| compound | symmetry | method | result |
|---|---|---|---|
| TiNb2Si2C5 | P3m1 | r2SCAN+D3(BJ)-ATM | volume of the conventional unit cell (Z = 1) 123.1 Å³ |
| CdBe4S2Se3 | Imm2 | HSE06 hybrid DFT | conventional cell volume 356.9 Å³; number of atoms in the cell 20; volume per atom 17.84 Å³ |
| UGeO4 | I41/amd | DFT (PBEsol) | volume of the conventional unit cell 322.9 Å³; number of formula units Z 4 |
| RuPt2AgAl2 | P-4m2 | optB86b-vdW | unit cell volume (Z = 1) 105.5 Å³ |
| Ta3Ni2 | I4/mmm | HSE06 hybrid DFT | unit cell volume 151.1 Å³; number of formula units Z 2 |
| Ba6VMo5O24 | P-1 | r2SCAN+U | conventional cell volume 1203 Å³; number of formula units Z 2 |
| TiO2 | P42/nmc | DFT (PBE) | unit cell volume 61.21 Å³; number of atoms in the cell 6; volume per atom 10.20 Å³ |
| 33R-SiC | - | DFT-LDA | unit cell volume (hexagonal axes, 66 atoms) 674.2 Å³ |